First-principles data

We ran PET-MAD, on structures that it relaxed and DFT didn't on the (0 1 0) surface plane of HfCuGe (Pnma, #62) (remark: on (010), C next to Cu, Ge and Hf, O to Cu and Hf) and found that its MLIP energy of adjacent coadsorbed CO fragments (MLIP-relaxed structures) is -2.95 eV.